First-principles data

We ran r²SCAN on Cu₂AgAu₃ intermetallic (P4/mmm, no. 123) and found that its modulus of rigidity is 28.3 GPa, its Young's modulus is 79.6 GPa, its Poisson coefficient is 0.41, its density is 14.8 g/cm³, its bulk modulus B is 145 GPa and its universal anisotropy index A^U is 2.7.

When BaZrO₃/PbSnO₃ grown on BaSnO₃(001) is calculated with a dielectric-dependent hybrid+SOC, the valence band offset of BaZrO₃ with respect to PbSnO₃ is -0.738 eV, the calculated band gap Eg of BaZrO₃ is 5.264 eV and the calculated band gap Eg of PbSnO₃ is 2.989 eV.

When ordered HgSe₀.₈Te₀.₂ (R3̄m, no. 166) is calculated with r²SCAN, the lowest zone-center optical phonon frequency (negative if imaginary) is -77.76 1/cm.

When electron transport in lanthanum niobium oxide (LaNb₇O₁₉) (P321, no. 150) is calculated with HSE06+SOC, the thermoelectric power at 300 K and a carrier density of 1e+18 cm⁻³ is -643 μV K⁻¹, the thermoelectric power at 300 K and a carrier density of 1e+19 cm⁻³ is -445 μV K⁻¹, the thermoelectric power at 300 K and a carrier density of 1e+20 cm⁻³ is -246 μV K⁻¹ and the thermoelectric power at 300 K and a carrier density of 1e+21 cm⁻³ is -45 μV K⁻¹.

When the neutral O vacancy in barium lanthanum bismuth oxide (Ba₂LaBiO₆) (C2/m, no. 12) is calculated with r²SCAN, the net magnetic moment of the vacancy supercell relative to the pristine supercell is 0.00 μ_B.

We ran r2SCAN+U on potassium neptunium chloride (K₂NpCl₇) (C2/c, no. 15) and found that its mean Bader atomic volume of potassium is 21.9 Å^3, its mean Bader atomic volume of neptunium is 17.1 Å^3 and its mean Bader atomic volume of chlorine is 32.4 Å^3.

When Cl substituting for S in NbMo₃SSe₇ (P3m1, no. 156) (1/4 substitution) is calculated with SCAN+rVV10 (remark: doubtful: it includes the strain energy of another functional's geometry), the energy of substitution is 0.72 eV.

When FeScSb₂O₆ (Pc, no. 7) is calculated with r2SCAN+U+rVV10, the magnetic moment is 0.00 μ_B/atom.

When MnCr2O8 (P-3) is calculated with r2SCAN+U+rVV10, the E_hull is 99 meV/atom and the density is 3.36 g/cm³.

When tungsten manganese silicide (WMn₂Si) (Fm3̄m, no. 225) is calculated with LDA, the average volume per atom is 11.6 Å³/atom.

We ran PBEsol on FePdTi₂ intermetallic (P4/mmm, no. 123) and found that its E_f is -0.39 eV/atom.

When BaCo₂SbF₈ (P1̄, no. 2) is calculated with HSE06, the calculated energy band gap is 0.00 eV.

We ran r²SCAN on strontium rhodium iridium arsenide (SrRhIrAs₂) (I4̄m2, no. 119) and found that its electric field gradient (EFG) Vzz at strontium nuclei is -2.28 ×10²¹ V/m², its electric field gradient asymmetry η at the strontium nucleus is 0.00, its abs(CQ) for Sr is 16.8 MHz, its highest zero-field quadrupole resonance frequency of the Sr nuclei is 2.80 MHz and its electric field gradient asymmetry η at the rhodium nucleus is 0.00.

We ran r2SCAN+rVV10 with HSE06 band edges on a Bi(0001) contact to Sb₂Te₃ monolayer (remark: this method failed a lab check: a barrier's change between two contacts, against spectra) and found that its n-type Schottky barrier height is -0.237 eV and its p-type Schottky barrier height is 0.971 eV.

When RhCu₂In intermetallic (P4/mmm, no. 123) (ε = +2.4% along [001], all other strain components zero) is calculated with HSE06, the calculated energy band gap is 0.00 eV.

When P₂TeS₆ (R3, no. 146) is calculated with r2SCAN and r2SCAN+rVV10 (remark: signs depend on the cell's orientation), the lattice-mediated part of the Pockels coefficient r33 is -0.49 pm/V, the lattice-mediated part of the Pockels coefficient r22 is 1.60 pm/V, the lattice-mediated part of the Pockels coefficient r41 is 3.33 pm/V, the lattice-mediated part of the Pockels coefficient r51 is -0.07 pm/V, the lattice-mediated part of the Pockels coefficient r11 is 0.01 pm/V and the lattice-mediated part of the Pockels coefficient r13 is -0.03 pm/V.

When F substituting for Se in Sc₂GeSe₄ (Fd3̄m, no. 227) (in the growth regime where the defect forms most readily) is calculated with r2SCAN+rVV10 with HSE06 band edges, the formation energy with the Fermi level at midgap is 1.27 eV.

We ran r²SCAN on MnRh₂Ga₃ intermetallic (P4/mmm, no. 123) and found that its dNN(Rh–Ga) is 2.59 Å and its dNN(Mn–Ga) is 2.65 Å.

When YRu₂Ge₂B (P4/mmm, no. 123) is calculated with r²SCAN, the electric field gradient (EFG) Vzz at yttrium nuclei is -3.46 ×10²¹ V/m², the electric field gradient asymmetry η at the yttrium nucleus is 0.00, the electric field gradient (EFG) Vzz at ruthenium nuclei is 4.03 ×10²¹ V/m², the electric field gradient asymmetry η at the ruthenium nucleus is 0.70, the abs(CQ) for Ru is 44.9 MHz and the highest zero-field quadrupole resonance frequency of the Ru nuclei is 12.5 MHz.

When bismuth zinc fluoride (Bi₂ZnF₁₁) (Ibam, no. 72) is calculated with r²SCAN, the reflectivity at 450 nm is 9 %, the reflectivity at 550 nm is 7 %, the reflectivity at 633 nm is 4 % and the reflectivity at 650 nm is 4 %.

We ran r²SCAN on ordered Ta₀.₅Nb₀.₅P (Pmm2, no. 25) ((010) biaxial strain, ε = +0.75%) and found that its a-axis lattice constant is 3.356 Å, its length of lattice vector b is 3.311 Å, its c is 11.51 Å, its density is 8.716 g/cm³, its avg. NN distance rNN is 2.540 Å and its minimum first-shell distance around Ta is 2.532 Å.

We ran r2SCAN+rVV10 on holmium manganese telluride (Ho₆MnTe₂) (P6̄2m, no. 189) and found that its absolute local spin moment on Ho with SOC included and 4f moments omitted is 0.18 μ_B, its absolute local spin moment on Mn with SOC included and 4f moments omitted is 3.39 μ_B and its net non-4f spin moment including spin–orbit interaction is 0.73 μB per formula unit.

We ran r²SCAN on platinum pyrophosphate (P1̄, no. 2) and found that its electron effective mass for density of states calculations is 1.5 m₀, its CB effective density of states at 300 K is 4.8e+19 per cm³, its E_CB2 − E_CB1 is 0.29 eV, its hole eff. mass is 2.4 m₀, its mh* (DOS) is 2.4 m₀ and its effective density of states for holes at T = 300 K is 9.5e+19 per cm³.

We ran r²SCAN on monoclinic zinc metasilicate pyroxene (T = 600 K) and found that its phonon frequency below which 50% of the heat is carried is 135 1/cm and its phonon frequency below which 90% of the heat is carried is 744 1/cm.